Calculated properties

We ran r2SCAN on cubic RbCdCl3 in Pm-3m and found that its bulk modulus B0 is 36 GPa.
We ran r²SCAN+rVV10 on HgGe4I8 in C2/m and found that its mean Bader effective charge QB of Hg is -0.02 e, its mean Bader effective charge QB of Ge is 0.75 e and its mean Bader effective charge QB of I is -0.37 e.
When RhAgZn4 in C2/m is calculated with r2SCAN, the number of 4d electrons per rhodium atom in filled states is 8.8, the occupied Rh 4d band centre relative to EF is -2.34 eV, the number of 4d electrons per silver atom in filled states is 9.9, the occupied Ag 4d band centre relative to EF is -5.53 eV, the number of 3d electrons per zinc atom in filled states is 10 and the occupied Zn 3d band centre relative to EF is -7.66 eV.
We ran r²SCAN+rVV10 on a (110)-oriented surface of ordered BeGe0.5Si0.5N2 in Pc (remark: may be polar) and found that its γ_surf is 2.55 J m⁻².
We ran PET-MAD-S 1.6 (machine-learned potential) on CuAu-I Ga0.5Al0.5As and found that its volume per atom is 22.9 A^3/atom.
When CsPO2Cl2 in Pnma is calculated with r2SCAN, the average electron effective mass is 0.96 mₑ.
When Ta2HfB6 in P6/mmm is calculated with PBEsol, the elastic stiffness constant C33 is 469.3 GPa, the elastic stiffness constant C44 is 255.3 GPa, the Poisson's ratio (Voigt–Reuss–Hill average) is 0.196, the longitudinal wave velocity of the polycrystalline aggregate is 7.067 km s⁻¹, the transverse wave speed cT in a polycrystalline solid is 4.346 km s⁻¹ and the θD from elastic constants is 680.8 K.
We ran r2SCAN on Fe substituting for Ni (site 1 of 2) in PtNi2Cu4 in R3m (12.5% Fe) and found that its mean density of states in a window of roughly ±0.4 eV centred on EF is 0.612 states/eV per atom and its largest single-site spin moment (m_max) is 3.172 Bohr magnetons.
We ran PET-OMat-S (machine-learned potential) on AlGaS2Se in Cc and found that its transverse wave speed cT in a polycrystalline solid is 2.455 km s⁻¹ and its θD from elastic constants is 274.5 K.
We ran r2SCAN on Zr3Ir2Au3 in P-62m and found that its plasma energy is 3.58 eV, its square root of the mean-square Fermi velocity is 4.25 ×10⁵ m/s, its figure of merit ρ0λ is 17.6 ×10⁻¹⁶ Ω m², its minimum plasma frequency is 3.52 eV, its maximum Drude plasma frequency is 3.71 eV and its electrical resistivity times electron mean free path (ρ·λ) for transport along the best axis is 17.3 ×10⁻¹⁶ Ω m².
We ran HSE06+SOC on conduction-band electrons in CdSnSbP in Cc and found that its Seebeck coefficient (1e+18 cm⁻³ doping, 300 K) is -141 uV/K and its Seebeck coefficient (1e+19 cm⁻³ doping, 300 K) is -44 uV/K.
We ran r2SCAN on BaMoAsO6 in P-31c and found that its largest single-site spin moment (m_max) is 0.802 Bohr magnetons.
When ZnIn2SnP4 in I-42m is calculated with r2SCAN, the theoretical density is 4.62 g/cm3, the ΔE vs. competing phases is 7 meV atom⁻¹ and the crystal binding energy relative to isolated atoms is 3.20 eV per atom.
When a neutral V_In center in Heusler CeCu2In (supercell of 32 atoms) is calculated with PBEsol, the average outward movement of the atoms coordinating the defect site is 0.080 Å and the displacement d_max of the most displaced host atom is 0.080 Å.
When Al3Te3I in Pnma is calculated with r²SCAN+rVV10 shifted to the HSE06 gap, the n(0) is 2.56, the electronic dielectric constant is 6.56, the optical constant n at 589 nm is 2.78, the long-wavelength birefringence is 0.075, the birefringence at 589 nm is 0.095 and the direct-transition absorption onset at α = 1 × 10⁴ cm⁻¹ is 2.66 eV.
When Ge14Si23Se63 glass is calculated with r²SCAN+rVV10 (remark: a learned potential made the glass), the density (d) is 3.584 g/cm3, the Young's modulus of elasticity is 13.611 GPa, the average coordination number is 2.713, the mean bond length is 2.353 Å and the formation energy E_f is -0.324 eV per atom.